Computed values

In the lab, CaH2 (Pnma) shows a heat capacity of 41 J/(mol K) (single crystal, 298 K) and a standard entropy of 42 J/(mol K) (orthorhombic, 298 K). Calculations on cotunnite-type calcium hydride (CaH2) with PET-OMAD-S (machine-learned potential) yield a wavenumber of the lowest-lying optical phonon at the Brillouin zone centre (negative if imaginary) of 121.2 1/cm, a mean coefficient of linear thermal expansion at room temperature of 16.05 ppm/°C, a Grüneisen γ(300 K) of 1.232, an isobaric heat capacity C<sub>p</sub> at room temperature of 39.00 J/(mol K) and a 298.15 K entropy of 36.12 J/(mol K). With PET-OMAD-S (machine-learned potential), we obtain for WMn<sub>2</sub>Si in Fm-3m a wavenumber of the lowest-lying optical phonon at the Brillouin zone centre (negative if imaginary) of 180.8 1/cm, a mean coefficient of linear thermal expansion at room temperature of 7.795 ppm/°C, a Grüneisen γ(300 K) of 2.060, an isobaric heat capacity C<sub>p</sub> at room temperature of 89.40 J/(mol K) and a 298.15 K entropy of 96.84 J/(mol K). Calculations on HfAuIn in F-43m with DFT (r2SCAN) yield a wavenumber of the lowest-lying optical phonon at the Brillouin zone centre (negative if imaginary) of 137.7 1/cm, a mean coefficient of linear thermal expansion at room temperature of 8.117 ppm/°C, a Grüneisen γ(300 K) of 1.690, an isobaric heat capacity C<sub>p</sub> at room temperature of 73.35 J/(mol K) and a 298.15 K entropy of 118.83 J/(mol K). With PET-OMAD-S (machine-learned potential), we obtain for Zr<sub>3</sub>NbN<sub>4</sub> in Pm-3m a wavenumber of the lowest-lying optical phonon at the Brillouin zone centre (negative if imaginary) of 64.55 1/cm, a mean coefficient of linear thermal expansion at room temperature of 8.160 ppm/°C, a Grüneisen γ(300 K) of 2.173, an isobaric heat capacity C<sub>p</sub> at room temperature of 161.04 J/(mol K) and a 298.15 K entropy of 176.00 J/(mol K).